Computed values

Crystal  Symmetry  Functional  Result
Sn2SiSe3S  Cm  r²SCAN  unit cell volume 426.1 Å³; number of formula units Z 2
Zr2RuPtGe2  Pmc21  GGA-PBEsol  cell volume V 199.2 Å³; number of atoms in the cell 12; volume per atom 16.60 Å³
TiIn3  I4/mmm  BEEF-vdW  volume of the conventional unit cell (Z = 2) 175.9 Å³
LaAgOSe  P3m1  r2SCAN+D3(BJ)-ATM  unit cell volume (Z = 1) 93.50 Å³
TiIrP  Pnma  r²SCAN  cell volume V (Z = 4) 166.1 Å³
C16 Zr2Ni  I4/mcm  r²SCAN  cell volume V 219.6 Å³; number of formula units Z 4
Ti4Si3Ge  C2/m  GGA-PBE  cell volume V 481.0 Å³; number of formula units Z 4
Cd2STe  R3m  DFT-LDA  unit cell volume (hexagonal axes, 12 atoms) 335.4 Å³
URuSb2 (uranium ruthenium antimonide)  P4/nmm  r2SCAN+rVV10  conventional cell volume 179.8 Å³; number of atoms in the cell 8
CdLaCuAsP  Cm  GGA-PBEsol  cell volume 640.9 Å³; number of atoms in the cell 30
Al2Se3  Cc  PET-MAD-S 1.6 (machine-learned potential)  unit cell volume 507.0 Å³; number of formula units Z 4
TlBi2 intermetallic  P6/mmm  GGA-PBE  volume of the conventional unit cell 97.87 Å³; number of formula units Z 1